DFT results

Task: estimate the r²SCAN+rVV10 result for orthorhombic Ce<sub>4</sub>C<sub>2</sub>Cl<sub>5</sub> (Immm, No. 71).
Answer: total spin moment 0.00 μB per formula unit

Q: What does DFT (r2SCAN) give for NaBaSb (Pnma)?
A: The magnetic moment per formula unit is 0.00 μB.